First-principles data

2H-SnS2 (P-3m1) by PET-OMat-S+D3(BJ) (machine-learned potential) -> cell volume V 67.82 Å³, number of formula units Z 1
K$_2$CsTe$_2$ (P2$_1$/m) by r2SCAN+rVV10 -> cell volume 459.3 Å³, number of formula units Z 2
AlKAs$_2$O$_7$ (P$\bar{1}$) by r2SCAN+rVV10 -> unit cell volume (22 atoms) 289.3 Å³
AuKTe (P6$_3$/mmc) by r2SCAN meta-GGA -> unit cell volume 188.2 Å³, number of formula units Z 2, volume per atom 31.37 Å³